First-principles data

According to r²SCAN+U, Y2NiRhO6 (P21/c) (at 300 K) has a lattice thermal conductivity within one 100 nm grain (a) of 3.8 W/(m K), a lattice thermal conductivity within one 100 nm grain (b) of 4.0 W/(m K) and a lattice thermal conductivity within one 100 nm grain (c) of 3.6 W/(m K).
At the DD-RSH-CAM level, the La(Sr) defect in orthorhombic TaRhSr₄O₈ (Cmmm, No. 65) (Wyckoff position 4i (0, 0.35, 0)) shows a transition level above valence band (+1/0) of 3.66 eV, a transition level below conduction band (+1/0) of 1.49 eV, a transition level above valence band (0/-1) of 4.27 eV and a transition level below conduction band (0/-1) of 0.89 eV.
According to rMS-RPBEl, HfCrC (P3m1) has a density of states within about 0.2 eV of the Fermi level of 0.585 states/eV per atom, a mean Fermi velocity of 2.619 10⁵ m/s, a spin polarisation near the Fermi level of -31.17 % and a largest spin moment on one atom of 1.968 μB.
At the DFT-r2SCAN level, tetragonal Pd₂Ca₅Ge (I4/mcm, No. 140) shows a mean Bader charge (Ca) of 1.27 e, a mean Bader charge (Pd) of -1.86 e and a mean Bader charge (Ge) of -2.57 e.
According to DFT-HSE06, Al on Ti's site next to Mg on Ti's site in anatase TiO2 (I41/amd) (remark: the host may rearrange around Al_Ti–Mg_Ti(0)) has a net spin moment (charge 0) of 1 μB.
According to PET-MAD-S 1.6 (machine-learned potential), orthorhombic NbRb₂SeI₂Br₃ (Fmm2, No. 42) has an energy of formation of -1.4 eV per atom.
According to DFT-r2SCAN, ErNiGa (Pnma) has an electron phonon coupling lambda of 0.50, a three lowest branches share of lambda of 33 %, a superconducting temperature without 4f moments of 0.70 K, a superconducting temperature anisotropic without 4f moments of 0.75 K, a superconducting temperature by McMillan's formula without 4f moments of 0.83 K and a superconducting temperature by Allen and Dynes formula without 4f moments of 0.85 K.
According to r²SCAN+rVV10, rhombohedral Pd₂Se₃ (R3̄m, No. 166) (at a pressure of 1 GPa) has a density of states within about 0.2 eV of the Fermi level of 0.516 states/eV per atom.
At the r²SCAN+rVV10 level, tetragonal SnAlSe₂ (I4/mcm, No. 140) shows a unscreened plasma energy of free electrons of 3.64 eV, a least unscreened plasma energy over polarisations of 2.31 eV, a lowest plasmon of 2.16 eV, a width of clear window above plasmon of 0.00 eV, a sunlight absorbed by an opaque piece of 61 % and a daylight through a 10 nm film of 69 %.
At the DFT-r2SCAN level, monoclinic ScFeKS₃ (P2₁/m, No. 11) shows a nearest neighbours (Fe–S) of 2.28 Å, a nearest neighbours (Sc–S) of 2.53 Å and a nearest neighbours (K–S) of 3.16 Å.
At the r²SCAN+rVV10 level, I4/mcm Pt₃Ge(101) on P6₃/mmc gallium(II) sulfide (0001) (remark: this method failed a lab check: work of separation) shows a work of separation of 0.54 J/m².
At the r²SCAN+rVV10 level, CaSnO3 (C2/m) shows a lowest optical phonon at the zone centre (negative if imaginary) of 67.63 cm⁻¹.
According to r²SCAN + spin-orbit coupling, holes in tetragonal BiCa₄SbO (I4mm, No. 107) (remark: The undoped crystal's own electrons and holes change the coefficient by 10 μV/K or more up to 10¹⁸ per cm³ at 900 K, and the second set's often at heavier doping and lower temperature too. Those values hang on the gap, and on giving electrons and holes the same relaxation time. r2SCAN usually makes a gap too narrow. HSE06 gives these bands a gap of 1.09 eV) has a Seebeck coefficient at 300 K (doping 1e+18 per cm³) of 364 μV/K, a Seebeck coefficient at 300 K (doping 1e+19 per cm³) of 189 μV/K, a Seebeck coefficient at 300 K (doping 1e+20 per cm³) of 78 μV/K and a Seebeck coefficient at 300 K (doping 1e+21 per cm³) of 19 μV/K.
According to DFT-r2SCAN, a (101̄0)-oriented surface of hexagonal VSi₂ (outermost layer V, subsurface 2 Si and, on the other side, outermost layer 2 Si, subsurface Si) has a mean surface energy of 2.36 J/m² and a mean tensile surface stress averaged over directions of 1.4 N/m.
At the DFT-r2SCAN level, orthorhombic Co₇Fe (Cmmm, No. 65) shows a field gradient Vzz (Fe) of 0.26 ×10²¹ V/m² and a field gradient's asymmetry (Fe) of 0.22.
According to DFT-r2SCAN, orthorhombic Pt₃Ir₃Hf₂ (Pmmm, No. 47) has a field gradient's asymmetry (Hf) of 0.87.